Simulation summary

Q: What does PBEsol give for N5OPSi3 (P1)?
A: The self-trapped hole (STH) stabilization energy obtained by solving the polaron equations is 0.54 eV, the hole polaron eigenvalue above the VBM from the ab initio polaron equations is 1.54 eV, the RMS localisation radius of the STH is 2.1 Å, the max. atomic displacement around the STH is 0.33 Å, the electron self-trapping energy from the polaron equations is 0.00 eV and the self-trapped electron level depth (ab initio polaron equations) is 0.00 eV.